Calculated properties

Ge1 Ir1 Ti1 (No. 62) by DFT-r2SCAN → volume of the unit cell (Z = 4) 182.8 Å³, volume per atom 15.23 Å³
Cu1 Ru2 Zn1 (No. 99) by PET-MAD-S 1.6 (machine-learned potential) → volume of the unit cell (Z = 1) 52.26 Å³, volume per atom 13.07 Å³
Fe1 Ga3 La4 O12 (No. 2) by DFT-PBEsol → volume of the unit cell (Z = 1) 236.5 Å³
In2Pb3S3Te3 (R3m) by rVV10 → volume of the unit cell (hexagonal axes, Z = 3) 997.4 Å³
Ca6 In2 O1 (No. 225) by DFT-r2SCAN → volume of the unit cell 983.9 Å³, number of formula units Z 4
Mn3 Sn1 (No. 221) by DFT-PBEsol (remark: not the ground state) → volume of the unit cell 53.52 Å³, number of formula units Z 1
CuAu-ordered GaAlAs2 by rSCAN → volume of the unit cell 91.61 Å³, number of formula units Z 1
chalcopyrite ZnGeAs2 (I-42d) by DFT-r2SCAN → volume of the unit cell (16 atoms) 361.0 Å³, volume per atom 22.56 Å³
Al4 Cu2 Fe1 (No. 139) by DFT-r2SCAN → volume of the unit cell 194.9 Å³, number of formula units Z 2
C7 Mo4 Ti3 (No. 160) by DFT-r2SCAN → volume of the unit cell (hexagonal axes, Z = 3) 426.7 Å³
As4 Ba1 H4 Sr3 (No. 44) by DFT-HSE06 → volume of the unit cell 595.6 Å³, number of formula units Z 2
Ba1 Ni1 O6 Si2 (No. 139) by r2SCAN+rVV10 → volume of the unit cell (40 atoms) 535.2 Å³, volume per atom 13.38 Å³
Mg3WN4 (Pmn21) by DFT-HSE06 → volume of the unit cell 205.1 Å³, number of atoms in the cell 16
Cu1 Rh1 Zr4 (No. 65) by DFT-r2SCAN → volume of the unit cell (Z = 2) 231.6 Å³, volume per atom 19.30 Å³
Pb3HgTe4 (P4/mmm) by mBEEF → volume of the unit cell 261.8 Å³, number of atoms in the cell 8
Li2GeF6 (P321) by PET-MAD-S 1.6 (machine-learned potential) → volume of the unit cell 276.0 Å³, number of atoms in the cell 27
In1 Ta3 (No. 123) by DFT-r2SCAN → volume of the unit cell (Z = 1) 74.84 Å³
uranium difluoride dioxide (No. 166) by r2SCAN+D3(BJ) → volume of the unit cell (hexagonal axes, Z = 3) 235.9 Å³
tetrachlorotitanium (No. 121) by rVV10 → volume of the unit cell 284.7 Å³, number of atoms in the cell 10
Ce1 S8 Sn3 (No. 221) by DFT-r2SCAN → volume of the unit cell 271.2 Å³, number of atoms in the cell 12, volume per atom 22.60 Å³
Pt2 Si3 (No. 194) by DFT (LDA) → volume of the unit cell 155.8 Å³, number of atoms in the cell 10
Ir1 Zn2 (No. 139) by DFT-r2SCAN → volume of the unit cell 81.54 Å³, number of atoms in the cell 6
Al4 As3 Sb1 (No. 115) by GFN1-xTB (tight binding) → volume of the unit cell 180.4 Å³, number of atoms in the cell 8
As1 P3 Te6 (No. 8) by r2SCAN+D3(BJ) → volume of the unit cell 554.4 Å³, number of atoms in the cell 20
TaTi2SiC4 (P3m1) by DFT-r2SCAN → volume of the unit cell (8 atoms) 101.2 Å³
Al2 B2 Ga1 P5 (No. 160) by PET-MAD-S 1.6 (machine-learned potential) → volume of the unit cell (hexagonal axes, 30 atoms) 503.4 Å³
lead zirconate titanate 50/50 (No. 99) by DFT-PBEsol → volume of the unit cell 135.3 Å³, number of atoms in the cell 10, volume per atom 13.53 Å³
Ba10Ge7O3 (P-6m2) by DFT-r2SCAN → volume of the unit cell (20 atoms) 617.0 Å³, volume per atom 30.85 Å³
Cu2 S1 Se3 Si1 Sr1 (No. 1) by DFT-PBEsol → volume of the unit cell (Z = 1) 174.0 Å³
fluorite-type PtSn2 by MACE-MPA-0 (machine-learned potential) → volume of the unit cell (Z = 4) 282.3 Å³
As3 Ga3 In1 N1 (No. 6) by N12 → volume of the unit cell (Z = 1) 163.6 Å³, volume per atom 20.45 Å³
Bi2PdZrO6 (C2) by DFT-r2SCAN → volume of the unit cell 283.2 Å³, number of atoms in the cell 20